Calculated properties

Within PBEsol, In2Ga2NAs3 (P3m1) is found to have a cell volume (Z = 1) of 179.1 Å³.